First-principles data

PBEsol predicts that Mn5Fe2 (C2/c) has a volume of the conventional unit cell (Z = 4) of 284.4 Å³.